First-principles data

With r2SCAN+rVV10, we obtain for the rubidium potassium copper phosphide RbK2Cu3P2 (R-3m) (+0.75% uniaxial deformation along [11-20]) a computed energy band gap of 1.37 eV.
With hybrid DFT (HSE06), we obtain for the (10-10) surface plane of hafnium titanium germanide HfTiGe (P-62m) (18.2 Å thick film) a computed energy band gap of 0.00 eV.